Within derived from displacements and Berry phases for the dielectric response (r2SCAN), Ti₂RuO₆ (P4₂/mnm) is found to have an average polar-mode frequency ⟨ω⟩ of 163 cm-1.